Compound	Symmetry	System	Functional	Remark	Result
SrCa₃Mg₈(101̄1) slab	R3m, no. 160	Mg termination above Sr	r²SCAN	-	E_vac − E_F 3.15 eV
C8H14O4	P1	-	r²SCAN+rVV10	-	energy above the ground-state hull 111 meV atom⁻¹; cohesive energy 4.52 eV per atom; D_calc 1.40 g/cc
CaIrRuSi2	I-4m2	on the lattice of CaIrRuGe2	HSE	without LO-TO splitting	highest-frequency Γ mode without LO–TO splitting 364 cm⁻¹
YCuO₃	R3̄c, no. 167	-	DFT-LDA	-	reflectance (589 nm) 36.41 %; 589 nm refractive index 1.894; 589 nm extinction coefficient 1.881; 193 nm refractive index 2.610; 193 nm extinction coefficient 1.125
Ba₃LaRuIrO₉	P6₃mc, no. 186	-	r²SCAN	-	average Bader volume of Ba 23.6 Å³; average Bader volume of La 17.4 Å³; average Bader volume of Ru 9.6 Å³; average Bader volume of Ir 11.5 Å³; average Bader volume of O 13.5 Å³
KCmGeS₄	P2₁, no. 4	-	r²SCAN+rVV10	-	Ge quadrupolar coupling constant C_Q (absolute value) 13.9 MHz; highest Ge NQR frequency 2.24 MHz
SrCaMgSbAs	Cmc2₁, no. 36	La replacing Sr, in the growth that favours it most	r²SCAN+rVV10 with HSE06 band edges	-	formation energy (charge +1, Fermi level at VBM) -0.56 eV; formation energy (charge 0, Fermi level at VBM) 0.97 eV
AgAuF₆	P312, no. 149	-	r²SCAN	-	bulk modulus divided by modulus of rigidity 3.10; longitudinal wave velocity 3.04 km/s; shear wave velocity 1.44 km/s; average elastic wave velocity v_m 1.62 km/s; T_D 197 K; κ_ph,min 0.55 W/mK
La₂CuTiO₆	P2₁/c, no. 14	-	r²SCAN+U	-	energy above the ground-state hull 17 meV atom⁻¹; D_calc 6.52 g/cc
SrMg₁₁Zn	C2/m, no. 12	-	r²SCAN	-	Fermi-level DOS projected onto Sr 4d orbitals (per eV per Sr atom) 1.00; Fermi-level DOS projected onto Zn 3d orbitals (per eV per Zn atom) 0.004
o-HfO₂	Pca2₁, no. 29	Sc replacing Hf	r²SCAN	the host may rearrange around Sc_Hf(+1)	trap level E_t − E_v (1+/0) -0.10 eV
Nb₂NiPt	P2/m, no. 10	-	GGA-PBEsol	-	average volume per atom 14.9 Å3/atom
Pt(001) bonded to AlF₃(112̄0) (rhombohedral trifluoride structure)	-	-	r²SCAN+rVV10 with HSE06 band edges	-	n-type Schottky barrier 2.60 eV
Si–Ti₀.₆Sc₀.₄O₁.₃₁N₀.₃₃ interface	-	-	r²SCAN	a learned potential made the glass; this method failed its lab check	density of the dielectric 3.736 g/cc; insulator's high-frequency relative permittivity ε_∞ 5.469
Ta₂O₅	Pmma, no. 51	positive charge carriers (holes)	r²SCAN with spin–orbit coupling	-	absolute Seebeck coefficient S(T = 600 K) at doping level N = 1e+18 cm⁻³ 688 μV/K; absolute Seebeck coefficient S(T = 600 K) at doping level N = 1e+19 cm⁻³ 490 μV/K; absolute Seebeck coefficient S(T = 600 K) at doping level N = 1e+20 cm⁻³ 295 μV/K; absolute Seebeck coefficient S(T = 600 K) at doping level N = 1e+21 cm⁻³ 128 μV/K
ScNb₂Mg	P4/mmm, no. 123	-	GGA-PBEsol	-	lowest zone-centre optic mode frequency (negative when imaginary) 151.3 cm⁻¹